{"formula": "chalcopyrite cadmium tin diarsenide", "sg": "I-42d", "xc": "revTPSS", "unit cell volume [Å³]": 455.4, "number of atoms in the cell": 16, "volume per atom [Å³]": 28.46}
{"formula": "AlHTe", "sg": "R-3", "xc": "r²SCAN", "unit cell volume (hexagonal axes) [Å³]": 1372, "number of atoms in the cell": 54, "volume per atom [Å³]": 25.40}
{"formula": "zircon-type yttrium chromate(V)", "xc": "LDA", "unit cell volume [Å³]": 302.2, "number of formula units Z": 4, "volume per atom [Å³]": 12.59}
{"formula": "BaNbSbO6", "sg": "P312", "xc": "GGA-PBEsol", "unit cell volume [Å³]": 140.7, "number of formula units Z": 1}
{"formula": "2H-tungsten(IV) telluride", "xc": "rev-vdW-DF2", "unit cell volume (6 atoms) [Å³]": 154.1}
{"formula": "Ba2CoMoO6", "sg": "Fm-3m", "xc": "GGA-PBE", "unit cell volume [Å³]": 536.3, "number of atoms in the cell": 40}
{"formula": "TaIr", "sg": "P4/mmm", "xc": "GGA-PBEsol", "unit cell volume (2 atoms) [Å³]": 31.22, "volume per atom [Å³]": 15.61}
{"formula": "Na6AgCl8", "sg": "Fm-3m", "xc": "r²SCAN", "unit cell volume [Å³]": 1391, "number of atoms in the cell": 60}
{"formula": "ScNi8P2", "sg": "C2/m", "xc": "r²SCAN", "unit cell volume [Å³]": 255.0, "number of atoms in the cell": 22}
{"formula": "W2Nb", "sg": "Cmmm", "xc": "r²SCAN", "unit cell volume [Å³]": 197.9, "number of formula units Z": 4, "volume per atom [Å³]": 16.49}
{"formula": "Cd5Hg2S7", "sg": "R3m", "xc": "HSE", "unit cell volume (hexagonal axes, Z = 3) [Å³]": 1079, "volume per atom [Å³]": 25.70}
{"formula": "Mg2In2O5", "sg": "P63/mmc", "xc": "MACE-MPA-0 (machine-learned potential)", "unit cell volume (Z = 2) [Å³]": 241.4, "volume per atom [Å³]": 13.41}
{"formula": "antifluorite Rb2O", "sg": "Fm-3m", "xc": "MACE-MPA-0 (a learned potential that was trained on PBE), at its own relaxed structure and not DFT's", "unit cell volume [Å³]": 317.6, "number of formula units Z": 4}
{"formula": "CsRb2TcO4", "sg": "I-4", "xc": "PET-OMat-S (machine-learned potential)", "unit cell volume [Å³]": 380.8, "number of formula units Z": 2, "volume per atom [Å³]": 23.80}
{"formula": "Bi2GeTe4", "sg": "R-3m", "xc": "r²SCAN", "unit cell volume (hexagonal axes) [Å³]": 706.6, "number of atoms in the cell": 21}
{"formula": "otavite (cadmium(II) carbonate)", "sg": "R-3c", "xc": "PBE+D3", "unit cell volume (hexagonal axes) [Å³]": 353.6, "number of atoms in the cell": 30}
{"formula": "cubic magnesium fluorozirconate", "xc": "GGA-PBE", "unit cell volume [Å³]": 525.1, "number of formula units Z": 4, "volume per atom [Å³]": 16.41}
{"formula": "AgTe2Se", "sg": "I4/mmm", "xc": "PET-OMAD-S (machine-learned potential)", "unit cell volume [Å³]": 200.0, "number of formula units Z": 2}
{"formula": "PtAg4", "sg": "Immm", "xc": "GGA-PBEsol", "unit cell volume (Z = 2) [Å³]": 162.1, "volume per atom [Å³]": 16.21}
{"formula": "half-Heusler titanium nickel stannide", "xc": "vdW-DF2", "unit cell volume [Å³]": 225.5, "number of formula units Z": 4, "volume per atom [Å³]": 18.79}
{"formula": "FeCoPd2", "sg": "F-43m", "xc": "GGA-PBE", "unit cell volume (Z = 4) [Å³]": 221.3}
{"formula": "D022 niobium trialuminide", "xc": "HSE", "unit cell volume (Z = 2) [Å³]": 125.8, "volume per atom [Å³]": 15.72}
{"formula": "Si3(BO3)4", "sg": "F-43c", "xc": "r2SCAN+rVV10", "unit cell volume (Z = 8) [Å³]": 2268}
{"formula": "strontium dihydride", "sg": "Fm-3m", "xc": "PET-OMat-S+D3(BJ) (machine-learned potential)", "unit cell volume [Å³]": 195.6, "number of atoms in the cell": 12}
{"formula": "Ni3Cu3InBi", "sg": "Pm", "xc": "SevenNet-l3i5 (machine-learned potential)", "remark": "doubtful: it relaxed to a cell whose proportions differ from the given one's by over 8%", "unit cell volume [Å³]": 116.4, "number of atoms in the cell": 8}
{"formula": "Tl2Sc6Sb3Te6", "sg": "P-31m", "xc": "GGA-PBEsol", "unit cell volume [Å³]": 495.5, "number of formula units Z": 1}
{"formula": "ZrTiTe3", "sg": "P21/m", "xc": "PET-OMat-S (machine-learned potential)", "unit cell volume [Å³]": 266.6, "number of formula units Z": 2}
{"formula": "In2GaAlS6", "sg": "R3", "xc": "GGA-PBEsol", "unit cell volume (hexagonal axes) [Å³]": 590.5, "number of formula units Z": 3, "volume per atom [Å³]": 19.68}
{"formula": "zinc-blende magnesium monosulfide", "xc": "PET-OMAD-S (machine-learned potential)", "unit cell volume [Å³]": 180.4, "number of atoms in the cell": 8}
{"formula": "TiAg2In", "sg": "P4mm", "xc": "SCAN", "unit cell volume [Å³]": 71.67, "number of atoms in the cell": 4}
{"formula": "Hf3CrC2N2", "sg": "P4mm", "xc": "GGA-PBE", "unit cell volume (Z = 1) [Å³]": 92.96}
{"formula": "CsKAgSb", "sg": "Ama2", "xc": "LAK", "unit cell volume [Å³]": 650.6, "number of formula units Z": 4}